Mg3Zn11O14 (Cm) / r2SCAN+rVV10 / unit cell volume: 655.8 Å³ / number of atoms in the cell: 56
D022 niobium trialuminide / r²SCAN / unit cell volume: 126.1 Å³ / number of formula units Z: 2 / volume per atom: 15.76 Å³
trigonal Ge5Si2C (P3m1) / r²SCAN / unit cell volume (Z = 1): 154.6 Å³ / volume per atom: 19.32 Å³
Sr2Pd4In5 (Fmmm) / r²SCAN / unit cell volume: 1039 Å³ / number of atoms in the cell: 44
Pt8Ga2Te (P4/mmm) / GGA-PBEsol / unit cell volume: 176.0 Å³ / number of atoms in the cell: 11
rhombohedral Mg2Zn2S3Te (R3m) / BLYP / unit cell volume (hexagonal axes): 601.8 Å³ / number of formula units Z: 3 / volume per atom: 25.07 Å³
tetragonal germanium(II) telluride (P4/m) / vdW-DF3-opt2 / unit cell volume (16 atoms): 498.4 Å³
monoclinic PbSi5C6 (Cm) / LDA / unit cell volume (24 atoms): 265.1 Å³ / volume per atom: 11.05 Å³
HgInBr (F-43m) / HSE / unit cell volume: 443.2 Å³ / number of formula units Z: 4
trigonal silicon monobromide (P-3m1) / r²SCAN / unit cell volume: 112.0 Å³ / number of formula units Z: 2
rhombohedral SrBiO3 (R-3) / GGA-PBEsol / unit cell volume (hexagonal axes, Z = 6): 467.8 Å³ / volume per atom: 15.59 Å³
tetragonal PdCu3Ga8 (P4/mmm) / r²SCAN / unit cell volume (12 atoms): 186.4 Å³ / volume per atom: 15.53 Å³
orthorhombic ordered CdSe0.75Te0.25 (Cmmm) / r2SCAN+SOC / unit cell volume (16 atoms): 388.5 Å³
BaSrAg2Te2F2 (P4mm) / r²SCAN / unit cell volume (8 atoms): 191.3 Å³
rhombohedral Zn5S2Se2Te (R3m) / PET-MAD-S 1.6 (machine-learned potential) / unit cell volume (hexagonal axes): 676.7 Å³ / number of formula units Z: 3
rhombohedral LaAgAl4Ge2 (R-3m) / r²SCAN / unit cell volume (hexagonal axes): 501.8 Å³ / number of atoms in the cell: 24 / volume per atom: 20.91 Å³